{"compound": "Na3Cu(CO3)(PO4)", "space_group": "P21/m", "method": "r²SCAN shifted to the HSE06 gap", "refractive index at long wavelengths": 1.60, "electronic permittivity": 2.56, "refractive index at 589 nm": 1.62, "birefringence at long wavelengths": 0.072, "birefringence at 589 nm": 0.083, "Abbe number": 36}
{"compound": "Fr2KYBr6", "space_group": "Fm-3m", "method": "r²SCAN+rVV10 shifted to the HSE06 gap", "refractive index at long wavelengths": 1.73, "electronic permittivity": 3.01, "refractive index at 589 nm": 1.77, "Abbe number": 32, "onset of direct absorption at 1 per μm [eV]": 5.59, "computed onset above band gap [eV]": 0.19}
{"compound": "C3H9Cl2N5", "space_group": "P-1", "method": "r²SCAN+rVV10 shifted to the HSE06 gap", "refractive index at long wavelengths": 1.70, "electronic permittivity": 2.90, "refractive index at 589 nm": 1.74, "birefringence at long wavelengths": 0.262, "birefringence at 589 nm": 0.292, "Abbe number": 31}
{"compound": "vanadium molybdenum fluoride (VMoF6)", "space_group": "R-3", "method": "r²SCAN+U shifted to the HSE06 gap", "refractive index at long wavelengths": 1.64, "electronic permittivity": 2.67, "refractive index at 589 nm": 1.68, "birefringence at long wavelengths": 0.013, "birefringence at 589 nm": 0.017, "Abbe number": 9.9}